Simulation summary

Formula & Space group & Functional & Magnetic moment per atom [μ_B/atom] \\
\hline
tetragonal NaMg5Cr4Si5O20(AsO4) & I-4c2 & r2SCAN+U & 0.00 \\
rhombohedral VMoMnFeAl & R3m & r2SCAN meta-GGA & 0.00 \\
tetragonal Ca7SnMo8O32 & I-4 & r2SCANh & 0.00 \\
TiMnSi4 & P2 & r2SCAN meta-GGA & 0.00 \\